Simulation summary

DFT (PBEsol) predicts that SSeSi (No. 24) has a Θ<sub>D</sub> (elastic) of 264.4 K.

r2SCAN+U gives BaNaO<sub>4</sub>U (No. 107) a DOS effective mass m<sub>d</sub>* of the conduction band of 7.5 m_0, an effective density of states in the conduction band at 300 K of 5.1e+20 cm⁻³, a ΔE to next CB (same spin) of 0.00 eV, a DOS effective mass m*<sub>DOS</sub> (holes) of 31 m_0, a VB effective density of states at 300 K of 4.3e+21 cm⁻³ and a valence-band separation E<sub>v1</sub> − E<sub>v2</sub> within the VBM spin channel of 1.27 eV.